DFT-r2SCAN gives CuSeO4·H2O in P-1 an isochoric heat capacity (50 K) of 26.1 J/(mol K), an isochoric heat capacity (100 K) of 63.0 J/(mol K), an isochoric heat capacity (200 K) of 111.6 J/(mol K), an isochoric heat capacity (298 K) of 141.3 J/(mol K), an isochoric heat capacity (600 K) of 181.8 J/(mol K) and an isochoric heat capacity (1000 K) of 199.8 J/(mol K).
r2SCAN+U predicts that MnMoO3(SeO3)·H2O in P-1 has an isochoric heat capacity (50 K) of 40 J/(mol K), an isochoric heat capacity (100 K) of 94 J/(mol K), an isochoric heat capacity (200 K) of 163 J/(mol K), an isochoric heat capacity (298 K) of 203 J/(mol K), an isochoric heat capacity (600 K) of 253 J/(mol K) and an isochoric heat capacity (1000 K) of 274 J/(mol K).